Computed values

DFT (r2SCAN) predicts that cubic perovskite KCaF₃ has a per-atom electron population of the occupied K(3p) states of 6.0, a potassium 3p band centre (filled states only, valence band top at zero) of -10.19 eV, a per-atom electron population of the occupied F(2p) states of 5.8 and a fluorine 2p band centre (filled states only, valence band top at zero) of -0.72 eV.
DFT (r2SCAN) gives La₂Au₄Al₃Ge (P-4m2, tetragonal) an average Bader volume of La of 22.4 Å³, an average Bader volume of Au of 29.6 Å³, an average Bader volume of Al of 9.1 Å³ and an average Bader volume of Ge of 18.2 Å³.
r2SCAN+U gives Ba₂CuPtO₆ (P-3m1, trigonal) an interband contribution to ε2 at 0.5 eV of 1.0, an interband contribution to ε2 at 0.75 eV of 1.4, an interband contribution to ε2 at 1 eV of 1.7, an interband contribution to ε2 at 1.25 eV of 2.3, an interband contribution to ε2 at 1.5 eV of 3.4 and an interband contribution to ε2 at 2 eV of 2.1.
DFT (r2SCAN) predicts that YSc(AsO₄)₂ (I-4m2, tetragonal) has a powder SHG coefficient of 1.04 pm/V, a max. d_SHG (all polarizations parallel) of 1.42 pm/V and a Miller's delta of 0.059 pm/V.
DFT (r2SCAN) gives La₃ScIn₄ (P4/mmm, tetragonal) a per-atom electron population of the occupied La(5d) states of 2.2, a barycentre of the filled part of the La 5d band referenced to the Fermi energy of -1.75 eV, a per-atom electron population of the occupied La(4f) states of 0.1, a barycentre of the filled part of the La 4f band referenced to the Fermi energy of -1.02 eV, a per-atom electron population of the occupied Sc(3d) states of 1.8 and a barycentre of the filled part of the Sc 3d band referenced to the Fermi energy of -1.64 eV.
r2SCAN shifted to the HSE06 gap gives Cs₂Rb₂PuO₆ (C2/m, monoclinic) a RI at 589 nm (vibration direction 9° from a) of 1.86, a refractive index at 589 nm approximately along c* of 1.89 and a nb(589 nm) of 1.90.
r2SCAN+U predicts that Ra2Fe(HP2O7)(P2O7) (P1) has a T_ord (mean field) of 3.8 K, a Curie–Weiss temperature of -3.8 K, an energy width of the spin-wave spectrum of 0.39 meV, a speed of the fastest magnons of 0.29 km/s and a minimum spin-wave velocity of 0.03 km/s.
DFT (r2SCAN) predicts that Fe₆RhSi (P4/mmm, tetragonal) has a width of the photon-energy range with hyperbolic dispersion of 0.00 eV and a ⟨ε2^inter⟩ (800–2500 nm) of 41.
hybrid DFT (HSE06) predicts that aluminum-site silicon (SiAl) in Ag₂InAlO₄ (P-3m1, trigonal) has a (+/0) level relative to the valence band maximum of 1.99 eV and a (+/0) level's depth below the conduction band minimum of 0.06 eV.
r2SCAN+U gives ZnNiFeF₆ (P4₂nm, tetragonal) a shear modulus of 38.3 GPa, an elastic modulus of 104 GPa, a lateral contraction ratio ν of 0.35, a calculated density of 4.66 g/cm^3, an inverse volume compressibility of 117 GPa and an elastic anisotropy (universal index) of 2.0.
hybrid DFT (HSE06) gives YSbTe (Pnma, orthorhombic) a computed smallest direct gap of 1.03 eV.
r2SCAN+rVV10 predicts that K₂ZrBr₂Cl₄ (C2/m, monoclinic) has a main component Vzz of the EFG tensor at Cl of 4.07 ×10²¹ V/m², a η of the EFG at Cl of 0.05, a magnitude of the Cl quadrupole coupling constant of 8.03 MHz and a highest Cl NQR frequency of 4.02 MHz.